Computed values

compound  symmetry  method  result
GaScInN3  P3m1  SevenNet-l3i5 (machine-learned potential)  cell volume 69.57 Å³; number of atoms in the cell 6; volume per atom 11.60 Å³
V6C3N2  C2/m, no. 12  GFN1-xTB (tight binding)  cell volume 199.2 Å³; number of atoms in the cell 22
ZnIrRhSc  F-43m, no. 216  r2SCAN  cell volume (16 atoms) 238.7 Å³; volume per atom 14.92 Å³
Ni5CuLa12O24  P-1, no. 2  r2SCAN+U  cell volume (42 atoms) 573.7 Å³
CsRbH2I4  I422  r2SCAN  cell volume (16 atoms) 652.2 Å³; volume per atom 40.76 Å³
Bi4Ca4O8IBr3  Cm, no. 8  HSE06  cell volume 821.2 Å³; number of formula units Z 2
PdNiCo2Zr2  C2/m, no. 12  HSE06  cell volume (12 atoms) 172.6 Å³
NiRu2VSi4  Pm, no. 6  PBEsol  cell volume 104.2 Å³; number of formula units Z 1
NiV3Zr2  R-3m, no. 166  WC  cell volume (hexagonal axes) 279.8 Å³; number of atoms in the cell 18
Tl2K3S4  C2/c, no. 15  r2SCAN+rVV10  cell volume (Z = 4) 1092 Å³; volume per atom 30.32 Å³
VWTaC3  R3, no. 146  HSE06  cell volume (hexagonal axes, Z = 3) 185.0 Å³
Ga2AuIrCa  P4/nmm, no. 129  r2SCAN  cell volume 192.9 Å³; number of formula units Z 2; volume per atom 19.29 Å³
Al3FeMn2  P4/mmm, no. 123  r2SCAN  cell volume (6 atoms) 79.56 Å³
Fe2YGeSi  I4mm, no. 107  PBEsol  cell volume 149.5 Å³; number of formula units Z 2
HfGe2SiO8  Pmmm, no. 47  LDA  cell volume (12 atoms) 116.7 Å³; volume per atom 9.724 Å³
CrNbMo2W2C6  Cm, no. 8  PBEsol  cell volume 242.2 Å³; number of atoms in the cell 24
Cs2BrClF12  R-3, no. 148  HSE06  cell volume (hexagonal axes) 899.0 Å³; number of formula units Z 3; volume per atom 18.73 Å³
C14H14O2Se2  P-1, no. 2  r2SCAN+rVV10  cell volume 638.7 Å³; number of formula units Z 2
PdSrAs  P-6m2, no. 187  PET-MAD-S 1.6 (machine-learned potential)  cell volume 70.89 Å³; number of formula units Z 1; volume per atom 23.63 Å³
HfSn2GeAs4  Cm, no. 8  r2SCAN  cell volume 465.7 Å³; number of atoms in the cell 16
Ni7Fe2  P-31m, no. 162  EAM (force field)  cell volume 95.66 Å³; number of atoms in the cell 9; volume per atom 10.63 Å³
InNaCl2F2  P2/c, no. 13  r2SCAN  cell volume (Z = 2) 231.6 Å³
Ru4YAs10P2  P1, no. 1  r2SCAN  cell volume (Z = 1) 301.9 Å³; volume per atom 17.76 Å³
AlGa2InAs4  I-4, no. 82  PET-OMAD-S (machine-learned potential)  cell volume 384.7 Å³; number of formula units Z 2